Simulation summary

A tin substitutional adjacent to a boron substitutional in Ge was studied in HSE06, where its binding energy (positive if they attract) (B_Ge(-1) + Sn_Ge(0) → B_Ge–Sn_Ge(-1)) equals 0.14 eV.
BaSrCa<sub>2</sub>Te<sub>8</sub> [P422] was studied in PBEsol+D3, where its calculated smallest direct gap equals 1.010 eV.
Within rigid-ion Morse (force field), Mg<sub>3</sub>MnO<sub>4</sub> [Pmmm] is found to have a volume of 9.9 Å³ per atom.
Within r²SCAN, TbAl<sub>3</sub>(BO<sub>3</sub>)<sub>4</sub> [R32] (remark: 4f levels left out) is found to have an energy above hull of 0.0 meV/atom and a density of 4.38 g/cm³.
Within HSE06, Ca<sub>2</sub>VO<sub>3</sub> [Immm] (+0.8% [010] uniaxial strain) is found to have a highest zone-centre vibration of the computed cell of 510.3 cm⁻¹, a largest spin moment on one atom of 2.410 μB, an energy relative to the unstrained cell of 0.599 meV/atom and a uniaxial stress, positive in tension of 1.919 GPa.
C18H18Eu2N2O22 [P-1] was studied in r2SCAN+rVV10 shifted to the HSE06 gap, where its onset of direct absorption at 1 per μm equals 2.85 eV, its calculated onset above band gap equals 0.03 eV, its onset of direct absorption at 10 per μm equals 3.68 eV, its direct absorption at 589 nm equals 0.00 per μm and its efficiency of an ideal solar cell 0.5 μm thick by direct absorption equals 5.7 %.
monoclinic BaSrInWO6 [No. 15] was studied in r2SCAN+U, where its sizes of spin moments (with spin-orbit coupling, W) equals 0.41 μB.
Within r²SCAN, CaCu<sub>2</sub>Ga<sub>5</sub> [Immm] is found to have a mean Bader basin volume (Ca) of 14.4 Å³, a mean Bader basin volume (Cu) of 16.1 Å³ and a mean Bader basin volume (Ga) of 17.9 Å³.
Sr<sub>3</sub>Pt<sub>2</sub>Si<sub>4</sub> [C2/m] was studied in r²SCAN, where its elastic constant (C11) equals 112 GPa, its elastic constant (C12) equals 50.5 GPa, its elastic constant (C13) equals 57.2 GPa, its elastic constant (C22) equals 158 GPa, its elastic constant (C23) equals 59.5 GPa and its elastic constant (C33) equals 131 GPa.
Ag4Zn6F19 [C2] was studied in HSE06, where its calculated least direct gap equals 0.26 eV.
corundum-type Mg<sub>4</sub>Ta<sub>2</sub>O<sub>9</sub> [P-3c1] was studied in HSE06, where its calculated least direct gap equals 5.98 eV.
Within HSE06 with spin–orbit coupling, CB electrons in K<sub>2</sub>AgNbS<sub>4</sub> [Fddd] is found to have a Seebeck coefficient at 300 K (doping 1e+18 per cm³) of -690 μV/K, a Seebeck coefficient at 300 K (doping 1e+19 per cm³) of -492 μV/K, a Seebeck coefficient at 300 K (doping 1e+20 per cm³) of -296 μV/K and a Seebeck coefficient at 300 K (doping 1e+21 per cm³) of -110 μV/K.